Calculated properties

At the r2SCAN+U shifted to the HSE06 gap level, TlU3O9 (Cmmm, no. 65) shows a refractive index at 589 nm (along a) of 2.18, a refractive index at 589 nm (along b) of 2.18 and a refractive index at 589 nm (along c) of 2.23.
According to r2SCAN shifted to the HSE06 gap, KCrHfS4 (P2/m, no. 10) has a refractive index at 589 nm (nearly perpendicular to the ab plane) of 2.35, a refractive index at 589 nm (at 3° from a) of 2.86 and a refractive index at 589 nm (along b) of 2.98.
At the r2SCAN shifted to the HSE06 gap level, Tl2GeBr2F2 (I4/mmm) shows a refractive index at 589 nm (across c) of 2.26 and a refractive index at 589 nm (along c) of 2.51.
According to r2SCAN shifted to the HSE06 gap, Ag2TiGeO5 (Cmc21, no. 36) has a refractive index at 589 nm (along a) of 2.29, a refractive index at 589 nm (along b) of 2.27 and a refractive index at 589 nm (along c) of 2.25.
According to r2SCAN shifted to the HSE06 gap, Na3ThF7 (Cm) has a refractive index at 589 nm (at 21° from a) of 1.41, a refractive index at 589 nm (along b) of 1.41 and a refractive index at 589 nm (at 14° from c) of 1.42.
At the r2SCAN+U+rVV10 shifted to the HSE06 gap level, brucite-type Mn(OH)2 shows a refractive index at 589 nm (across c) of 1.75 and a refractive index at 589 nm (along c) of 1.72. In experiments on it, the refractive index is 1.72 (pyrochroite, at 589 nm, in the basal plane, natural mineral) and the refractive index is 1.68 (pyrochroite, at 589 nm, along c, natural mineral).
According to r2SCAN shifted to the HSE06 gap, KAc2NbO6 (C2/m) has a refractive index at 589 nm (at 28° from c) of 1.95, a refractive index at 589 nm (along b) of 1.97 and a refractive index at 589 nm (at 12° from a) of 1.98.
According to r2SCAN+rVV10 shifted to the HSE06 gap, C17H17N3O2 (Pc, no. 7) has a refractive index at 589 nm (at 8° from a) of 1.78, a refractive index at 589 nm (along b) of 1.79 and a refractive index at 589 nm (nearly perpendicular to the ab plane) of 2.16.
According to r2SCAN shifted to the HSE06 gap+SOC, Sr2Pb (Pnma) has a refractive index at 589 nm (along a) of 2.81, a refractive index at 589 nm (along b) of 2.98 and a refractive index at 589 nm (along c) of 2.97.
At the r2SCAN shifted to the HSE06 gap level, K2(H6TeO6)(SeO4) (C2/c, no. 15) shows a refractive index at 589 nm (along b) of 1.59, a refractive index at 589 nm (nearly perpendicular to the ab plane) of 1.60 and a refractive index at 589 nm (at 5° from a) of 1.61.
At the r2SCAN shifted to the HSE06 gap+SOC level, Tl4USe5 (I4/m, no. 87) shows a refractive index at 589 nm (across c) of 3.76 and a refractive index at 589 nm (along c) of 3.66.
At the r2SCAN shifted to the HSE06 gap level, ordered Ga0.5Al1.5O3 (R-3, no. 148) shows a refractive index at 589 nm (across c) of 1.78 and a refractive index at 589 nm (along c) of 1.76.
At the r2SCAN+rVV10 shifted to the HSE06 gap level, InAlSe3 (Cmc21) shows a refractive index at 589 nm (along a) of 2.97, a refractive index at 589 nm (along b) of 2.92 and a refractive index at 589 nm (along c) of 2.97.
At the r2SCAN+rVV10 shifted to the HSE06 gap level, C6H2N2S2 (P-1, no. 2) shows a refractive index at 589 nm (at 40° from c) of 1.59, a refractive index at 589 nm (at 42° from a) of 2.26 and a refractive index at 589 nm (at 38° from b) of 2.48.
At the r2SCAN+rVV10 shifted to the HSE06 gap level, C14H9Cl2N3O3S (P-1, no. 2) shows a refractive index at 589 nm (at 32° from a) of 1.70, a refractive index at 589 nm (at 18° from c) of 2.12 and a refractive index at 589 nm (at 40° from b) of 2.22.
According to r2SCAN shifted to the HSE06 gap, Li2CaNpS4 (I-4m2, no. 119) has a refractive index at 589 nm (across c) of 2.51 and a refractive index at 589 nm (along c) of 2.56.